Calculated properties

- YSF (P63mc): r²SCAN+D4 conventional cell volume (Z = 4) 232.4 Å³
- K2MgSiS4 (C2): HSEsol conventional cell volume 451.2 Å³, number of formula units Z 2
- Sr3Pd2Ag3 (Cmcm, No. 63): r²SCAN conventional cell volume (32 atoms) 825.6 Å³
- Zr2NbN3 (P-3m1, No. 164): GGA-PBEsol conventional cell volume (6 atoms) 67.92 Å³
- BiSbSeTe2 (Cm, No. 8): PBEsol+D3(BJ) conventional cell volume 290.8 Å³, number of atoms in the cell 10
- Zr3Be3Si2B (Fdd2, No. 43): r²SCAN conventional cell volume 982.1 Å³, number of atoms in the cell 72
- anatase TiO2 (I41/amd): GGA-PBEsol conventional cell volume (Z = 4) 136.6 Å³
- Mg2Zr2Zn (I4/mmm, No. 139): SG4 conventional cell volume 201.7 Å³, number of formula units Z 2
- cubic cesium lead bromide (Pm-3m, No. 221): PBEsol+D3 conventional cell volume (5 atoms) 195.0 Å³
- CdHgTe2 (I-42d): Stillinger-Weber (force field) conventional cell volume (16 atoms) 541.5 Å³, volume per atom 33.84 Å³
- cubic gallium phosphide: PET-OMAD-S (machine-learned potential) conventional cell volume 160.8 Å³, number of atoms in the cell 8, volume per atom 20.11 Å³
- Ta2VC3 (P4/mmm, No. 123): r²SCAN+SOC conventional cell volume (12 atoms) 126.1 Å³